Q: What does DFT (r2SCAN) give for Cu2Te (No. 164)?
A: The unit-cell volume (3 atoms) is 53.28 Å³ and the volume per atom is 17.76 Å³.

Q: What does DFT (LDA) give for ScAlN2 (R-3m)?
A: The unit-cell volume (hexagonal axes) is 114.5 Å³ and the number of formula units Z is 3.

Task: estimate the hybrid DFT (HSE06) result for RbAuF4 (No. 140).
Answer: unit-cell volume 479.0 Å³ and number of atoms in the cell 24

Task: estimate the DFT-PBE result for Ni3Zn3Pb2 (No. 25).
Answer: unit-cell volume (8 atoms) 137.8 Å³

Q: What does DFT (r2SCAN) give for D024 HfPt3?
A: The unit-cell volume (Z = 4) is 257.4 Å³.

Task: estimate the r2SCAN+rVV10 result for FeI3 (P-31m).
Answer: unit-cell volume (Z = 2) 280.6 Å³

Q: What does DFT (r2SCAN) give for Zr7RhIn2 (No. 123)?
A: The unit-cell volume is 427.0 Å³ and the number of formula units Z is 2.

Q: What does r2SCAN+rVV10 give for LiAlTe2 (No. 115)?
A: The unit-cell volume (4 atoms) is 117.2 Å³ and the volume per atom is 29.29 Å³.